DFT results

TaRu$_{3}$Si$_{2}$ [P4/mmm] by HISS → volume of the unit cell 78.64 Å³, number of formula units Z 1
Sc$_{6}$InN$_{7}$ [I4/mmm] by r²SCAN → volume of the unit cell (Z = 2) 324.0 Å³, volume per atom 11.57 Å³
GdCoSi$_{3}$ [Fmm2] by MACE-MPA-0 (machine-learned potential) → volume of the unit cell 319.7 Å³, number of formula units Z 4
AgSi$_{2}$AsP$_{2}$ [Cc] by GGA-PBEsol → volume of the unit cell (Z = 4) 481.2 Å³, volume per atom 20.05 Å³